Calculated properties

AcPaO4 [P4/mmm]; DFT-r2SCAN; ρ: 9.81 g cm⁻³; cohesion energy: 7.42 eV/atom
As1 S1 Zr1 [P4/nmm]; DFT-r2SCAN; ρ: 5.96 g cm⁻³; ΔE vs. competing phases: 133 meV/atom; cohesion energy: 5.12 eV/atom; electronic DOS g(EF): 0.40 per eV per atom
potassium thorium selenide (KTh2Se6) [I4/mmm]; r²SCAN+rVV10; ρ: 6.69 g cm⁻³; ΔE vs. competing phases: 161 meV/atom; cohesion energy: 4.85 eV/atom; electronic DOS g(EF): 0.27 per eV per atom
Li2CaF4 [I4/mmm]; DFT-r2SCAN; ρ: 2.93 g cm⁻³; ΔE vs. competing phases: 57 meV/atom; cohesion energy: 4.82 eV/atom
Co1 Li1 P2 Se6 [R3]; r²SCAN+rVV10; ρ: 4.64 g cm⁻³; ΔE vs. competing phases: 13 meV/atom; cohesion energy: 3.40 eV/atom
bismuth trichloride [P6_3/m]; r²SCAN+rVV10; ρ: 5.22 g cm⁻³; cohesion energy: 2.83 eV/atom; vs lab value: BiCl3 (Pna21): density 4.75 g/cm³ (printed as specific gravity), cohesive energy 951.2 kJ/mol (298 K, enthalpy of atomisation at 298.15 K)
titanium manganese hydride (Ti6Mn7H2) [C2/m]; DFT-r2SCAN; ρ: 5.68 g cm⁻³; cohesion energy: 3.87 eV/atom; electronic DOS g(EF): 0.64 per eV per atom
thallium tungsten chloride (Tl3W2Cl9) [R3m]; r²SCAN+U; ρ: 5.62 g cm⁻³; ΔE vs. competing phases: -12 meV/atom
KAgSe [I41/amd]; DFT-PBE; ρ: 3.04 g cm⁻³; ΔE vs. competing phases: 18 meV/atom; cohesion energy: 2.69 eV/atom; vs lab value: KAgSe (PbFCl type, P4/nmm): density 4.84 g/cm³ (X-ray density, X-ray diffraction)
Li-Mg-In compound Li2MgIn3 [Pmma]; DFT-r2SCAN; ρ: 5.05 g cm⁻³; ΔE vs. competing phases: 27 meV/atom; cohesion energy: 2.28 eV/atom; electronic DOS g(EF): 0.32 per eV per atom
β-Mg3As2 [P-3m1]; DFT-PBE; ρ: 3.42 g cm⁻³; cohesion energy: 2.70 eV/atom; vs lab value: Mg3As2 (phase not stated): density 3.15 g/cm³ (298 K)
Sc-Pd compound ScPd2 [Immm]; DFT-r2SCAN; ρ: 8.57 g cm⁻³; cohesion energy: 4.88 eV/atom; electronic DOS g(EF): 0.51 per eV per atom
F12 H1 Hf3 Na1 [C2/c]; DFT-r2SCAN; ρ: 7.13 g cm⁻³; cohesion energy: 5.51 eV/atom
nickel orthotellurate [R3]; r²SCAN+U; ρ: 6.36 g cm⁻³; ΔE vs. competing phases: -39 meV/atom
monoclinic rubidium molybdate; DFT-r2SCAN; ρ: 3.88 g cm⁻³; ΔE vs. competing phases: -152 meV/atom; cohesion energy: 4.92 eV/atom; vs lab value: density 3.85 g/cm³
CaLa2Si2Te2 [P-3m1]; DFT-r2SCAN; ρ: 5.28 g cm⁻³; ΔE vs. competing phases: 24 meV/atom; cohesion energy: 4.79 eV/atom; electronic DOS g(EF): 0.28 per eV per atom
praseodymium hydride (Pr4H) [Pm-3m]; DFT-r2SCAN; ρ: 6.50 g cm⁻³; electronic DOS g(EF): 0.836 per eV per atom
tantalum zirconium nitride (TaZr3N4) [R-3m]; DFT-PBE; ρ: 9.015 g cm⁻³; average distance from each atom to its closest neighbor: 2.259 Å; a: 3.216 Å; lattice parameter c: 31.50 Å; ⟨d⟩ from the Zr site to its 6 NNs: 2.293 Å
Gd2ReC2 [Pnma]; DFT-r2SCAN; ρ: 10.20 g cm⁻³; cohesion energy: 6.63 eV/atom
Al2 F1 O5 Ta1 [Pmn2_1]; r²SCAN+D4; ρ: 6.22 g cm⁻³; ΔE vs. competing phases: 65 meV/atom
Sr2Pt [Fm-3m]; r²SCAN+rVV10; ρ: 6.30 g cm⁻³; cohesion energy: 4.01 eV/atom; electronic DOS g(EF): 0.092 per eV per atom
Ge2 N2 O1 [Cmc2_1]; r²SCAN+D4; ρ: 4.61 g cm⁻³; ΔE vs. competing phases: 21 meV/atom
Bi1 Cl2 O2 Y1 [P4mm]; r²SCAN+rVV10; ρ: 6.35 g cm⁻³; cohesion energy: 5.05 eV/atom
lutetium iridium hydride (LuIrH3) [Pm-3m]; DFT-r2SCAN; ρ: 12.89 g cm⁻³; cohesion energy: 4.15 eV/atom; electronic DOS g(EF): 0.25 per eV per atom
Li5Ni3N3 [P-62m]; DFT-r2SCAN; ρ: 3.36 g cm⁻³; cohesion energy: 3.70 eV/atom; electronic DOS g(EF): 0.30 per eV per atom
scandium nickel carbide (Sc3NiC4) [Immm]; BEEF-vdW; ρ: 4.45 g cm⁻³; electronic DOS g(EF): 0.28 per eV per atom
calcium platinum copper arsenide (Ca3Pt3CuAs4) [Pmmm]; DFT-r2SCAN; ρ: 8.21 g cm⁻³; ΔE vs. competing phases: 53 meV/atom; cohesion energy: 4.46 eV/atom; electronic DOS g(EF): 0.23 per eV per atom
Li2AgAs [P63mc]; DFT-r2SCAN; ρ: 4.91 g cm⁻³; ΔE vs. competing phases: 7 meV/atom; cohesion energy: 2.77 eV/atom
La-Os-Al compound LaOs2Al2 [I4/mmm]; DFT-r2SCAN; ρ: 9.88 g cm⁻³; cohesion energy: 5.72 eV/atom; electronic DOS g(EF): 0.846 per eV per atom
Li2MnS2 [Fdd2]; DFT-r2SCAN; ρ: 2.42 g cm⁻³; ΔE vs. competing phases: 27 meV/atom; cohesion energy: 3.79 eV/atom
gallium tantalum nitride (Ga2TaN2) [P6_3/mmc]; r²SCAN+rVV10; ρ: 8.00 g cm⁻³; ΔE vs. competing phases: 354 meV/atom; cohesion energy: 5.30 eV/atom; electronic DOS g(EF): 0.26 per eV per atom
perovskite-type LaRh3B; DFT-r2SCAN; ρ: 9.86 g cm⁻³; ΔE vs. competing phases: -39 meV/atom; cohesion energy: 6.02 eV/atom; electronic DOS g(EF): 0.57 per eV per atom